Formula; Symmetry; Method; Energy of formation [eV per atom]
monoclinic Sc₂CeK₂Se₆; C2/m, monoclinic; r²SCAN+rVV10; -1.86